DFT results

Formula, Symmetry, Case, Theory, Average lattice thermal conductivity at room temperature (HSE06) [W/m·K], Smallest principal value of the HSE06 BTE lattice thermal conductivity tensor at room temperature [W/m·K], κ_L anisotropy (max/min) at room temperature from the HSE06 phonon BTE, "Phonon ⟨Γ/ω⟩ at room temperature (HSE06, BTE) [%]", "κ_C/(κ_P + κ_C) at room temperature (phonon BTE, HSE06) [%]"
O3 Ra1 Sn1, "Pm-3m, #221", temperature: 300, Boltzmann equation in the hybrid HSE06, 9.4, 9.44, 1.00, 2.00, 2.46